Computed values

[r2SCAN+rVV10] Ca1 Sr2 Te3 (P-3m1): average volume of strontium atoms by Bader partitioning = 20.4 Å³, average volume of calcium atoms by Bader partitioning = 15.1 Å³, average volume of tellurium atoms by Bader partitioning = 51.9 Å³